orthorhombic scandium indium sulfide ScInS3 in Cmc21, mobile electrons
functional: HSE06 + spin-orbit coupling
Seebeck coefficient α for a doping density of 1e+18/cm³ at 900 K: -749 μV K⁻¹
Seebeck coefficient α for a doping density of 1e+19/cm³ at 900 K: -551 μV K⁻¹
Seebeck coefficient α for a doping density of 1e+20/cm³ at 900 K: -354 μV K⁻¹
Seebeck coefficient α for a doping density of 1e+21/cm³ at 900 K: -162 μV K⁻¹

monoclinic yttrium copper tin sulfide YCuSnS3 in P21/m, mobile electrons
functional: r2SCAN + spin-orbit coupling
Seebeck coefficient α for a doping density of 1e+18/cm³ at 900 K: -688 μV K⁻¹
Seebeck coefficient α for a doping density of 1e+19/cm³ at 900 K: -490 μV K⁻¹
Seebeck coefficient α for a doping density of 1e+20/cm³ at 900 K: -295 μV K⁻¹
Seebeck coefficient α for a doping density of 1e+21/cm³ at 900 K: -119 μV K⁻¹